Simulation summary

Q: What does r²SCAN+rVV10 give for CdI2 (P-3m1) (at 300 K)?
A: The 3rd-order/2nd-order force ratio in percent for thermal displacements with classical statistics is 26, the 100 × τ_4ph⁻¹/τ_total⁻¹ for heat-carrying modes is 10 and the off-diagonal contribution to lattice thermal conductivity in percent is 11.

Task: estimate the r2SCAN result for monoclinic intermetallic SrAg2Sn2 (C2/m, monoclinic).
Answer: ε′(633 nm) 3.9 and imaginary permittivity ε″ at 633 nm 11